r²SCAN+rVV10 predicts that TaV2Te6 in C2/m has an elastic constant (C44) of 28.5 GPa, an elastic constant (C55) of 10.5 GPa, an elastic constant (C66) of 9.6 GPa, an elastic constant (C15) of -0.7 GPa, an elastic constant (C25) of 0.9 GPa and an elastic constant (C35) of 8.2 GPa.

DFT-PBEsol predicts that V_Nb (q = 0) in Mo3NbHf2 in R-3m, No. 166 (24-atom simulation cell) has a density of states within about 0.4 eV of the Fermi level of 0.858 states/eV per atom.

SevenNet-l3i5 (machine-learned potential) predicts that Cs2TaBr6 in Fm-3m (remark: without LO-TO splitting) has a top optical phonon of 188 cm-1.

DFT-r2SCAN gives ZrHf5N6 in C2/m, No. 12 a mean Bader basin volume (Hf) of 11.1 Å³, a mean Bader basin volume (Zr) of 11.8 Å³ and a mean Bader basin volume (N) of 12.2 Å³.

r²SCAN+rVV10 predicts that the (20-1) surface of Sc3Te4 in C2/m (ending in Te over Sc) has an outer atoms move out from slab middle (Te) of 0.05 Å.

DFT-r2SCAN gives NpAg3F8 in I4/mmm, No. 139 (remark: has imaginary modes; may be too low, without LO-TO splitting) a highest phonon frequency of 386 cm-1.

r²SCAN+rVV10 predicts that BeMgSi2P4 in I-4, No. 82 has an energy of the cheapest swap of two unlike atoms of -0.25 eV.

r²SCAN + spin-orbit coupling gives Mn12Zn4CN3 in P4/mmm a magnetic anisotropy constant of -1.19 MJ/m³, a magnetic anisotropy energy of -0.15 meV per magnetic atom and a spin magnetisation of 0.70 T.

DFT-r2SCAN gives Ga3CuY3Ge2 in P-62m, No. 189 a bulk modulus of 85 GPa.

DFT-r2SCAN predicts that ScAuGa2 in P4/mmm has a field gradient Vzz (Sc) of 0.38 ×10²¹ V/m², a field gradient's asymmetry (Sc) of 0.00, a quadrupole coupling size (Sc) of 2.02 MHz, a highest NQR line (Sc) of 0.434 MHz, a field gradient Vzz (Ga) of 6.52 ×10²¹ V/m² and a field gradient's asymmetry (Ga) of 0.26.

r²SCAN+rVV10 predicts that SnSiO3(11-2) surface in P2/c, No. 13 has a surface energy of 0.8 J/m2.

DFT-r2SCAN gives half-Heusler MnCoTe a sizes of spin moments (with spin-orbit coupling, Co) of 0.18 μB, a sizes of spin moments (with spin-orbit coupling, Mn) of 3.75 μB and a net spin moment (with spin-orbit coupling) of 4.00 μB per formula unit.

DFT-r2SCAN predicts that Ni4Fe2H in Cmmm, No. 65 has a volume of 10 Å³/atom.

DFT-r2SCAN predicts that Ca2YSnO in P4/mmm has a calculated band gap with spin-orbit coupling of 0.00 eV.

r²SCAN with HSE06 band edges gives V_Ga in chalcopyrite GaInP2 a unpaired electrons (charge +3) of 0.00, a unpaired electrons (charge +1) of 0.00, a unpaired electrons (charge -1) of 0.00, a unpaired electrons (charge -2) of 1 and a unpaired electrons (charge -3) of 0.00.

DFT-HSE06 gives NZP-type BaTi4P6O24 a calculated band gap of 4.7 eV.

r²SCAN+rVV10 gives OsLi2CsCl8 in P-1, No. 2 a hole mass (at 2° from b) of 5.6 m_e and a hole mass (at 20° from [10−1]) of 47 m_e.

DFT-r2SCAN predicts that Ca2RhO4 in I4/mmm (remark: the magnetic order is undecided) has a largest atomic moment of 0.57 μB, a magnetisation of 0.14 T, a size of the spin polarisation at Fermi level of 93 % and a lead of parallel spins over the best other order of 1 meV per magnetic atom.

r²SCAN+rVV10 predicts that AlAgI4 in I-4, No. 82 has a hole mass (in the ab plane) of 1.9 m_e and a hole mass (along c) of 1.6 m_e.

r²SCAN+rVV10 with HSE06 band edges predicts that BaF2(111) [Fm-3m] deposited on SrV2O6(100) [Pnma] has a valence offset (film less substrate) of 0.798 eV and a conduction offset (film less substrate) of 5.43 eV.

r²SCAN + spin-orbit coupling gives InCuTeS in Cc, No. 9 (remark: The undoped crystal's own electrons and holes change the coefficient by 10 μV/K or more up to 10¹⁸ per cm³ at 600 K and up to 10¹⁹ at 900 K, and the second set's often at heavier doping and lower temperature too. Those values, of which some even have their sign reversed, hang on the gap, and on giving electrons and holes the same relaxation time. r2SCAN usually makes a gap too narrow. HSE06 gives these bands a gap of 1.00 eV) a undoped conductivity over relaxation time (third, 300 K) of 0.00026 ×10¹⁸ per Ω m s, a undoped conductivity over relaxation time (third, 600 K) of 0.050 ×10¹⁸ per Ω m s and a undoped conductivity over relaxation time (third, 900 K) of 0.36 ×10¹⁸ per Ω m s.

DFT-r2SCAN predicts that Zr2MnSe4 in C2/m, No. 12 (remark: metallic, and in good metals electrons carry most of the heat) has a bulk over shear modulus of 1.64, a longitudinal sound speed of 4.40 km/s, a transverse sound speed of 2.55 km/s, a mean sound speed of 2.83 km/s, a Debye temperature of 300 K and a minimum lattice thermal conductivity of 0.67 W/(m K).

DFT-r2SCAN predicts that Li2LaTa2O7 in I4/mmm has a unscreened plasma energy of free electrons of 2.61 eV, a least unscreened plasma energy over polarisations of 0.13 eV, a lowest plasmon of 1.93 eV, an interband onset of 0.50 eV, a width of clear window above plasmon of 3.31 eV and a sunlight absorbed by an opaque piece of 72 %.

PBEsol+DMFT predicts that VZrHf2N2 in Pm, No. 6 (at the lattice parameters of Hf2TiVN2) has a largest lasting moment of a d shell in the paramagnet of 0.224 μB, a largest instantaneous moment of a d shell of 1.838 μB and a mass enhancement of the quasiparticles of 1.154.

r²SCAN+U gives nickel gallate (NiGa2O4) in Imma, No. 74 (at 600 kelvin) a cubic forces at classical thermal displacements percent of harmonic of 22, a four phonon percent of heat carrying phonons scattering of 7 and a tunnelling percent of conductivity of 4.

r²SCAN+rVV10 predicts that InBiTe2 in R-3m, No. 166 has a net moment of 0.0 μB/atom.

r²SCAN+rVV10 predicts that C4H12AgNSe5 in Cc, No. 9 has a field gradient Vzz (Ag) of 6.11 ×10²¹ V/m², a field gradient's asymmetry (Ag) of 0.18, a field gradient Vzz (N) of -0.189 ×10²¹ V/m², a field gradient's asymmetry (N) of 0.74, a quadrupole coupling size (N) of 0.094 MHz and a highest NQR line (N) of 0.088 MHz.

r²SCAN+rVV10 gives InCa2Cs2Cl7 in I4/mmm, No. 139 an energy of formation of -2.4 eV/atom.

DFT-r2SCAN gives Rh3RuLa8 in C222, No. 21 a field gradient Vzz (Ru) of 1.37 ×10²¹ V/m², a field gradient's asymmetry (Ru) of 0.00, a quadrupole coupling size (Ru) of 15.2 MHz and a highest NQR line (Ru) of 4.57 MHz.

r²SCAN+rVV10 predicts that Na5AsS4Br2(010) surface in Amm2, No. 38 has a surface energy of 0.4 J/m2.

r²SCAN + spin-orbit coupling predicts that electrons as charge carriers in CuYOS in P4/nmm, No. 129 has a Seebeck coefficient at 300 K (doping 1e+18 per cm³) of -372 μV/K, a Seebeck coefficient at 300 K (doping 1e+19 per cm³) of -186 μV/K and a Seebeck coefficient at 300 K (doping 1e+20 per cm³) of -59 μV/K.

DFT-r2SCAN gives Ag6ScY in C2/m, No. 12 an energy of formation of -0.2 eV/atom.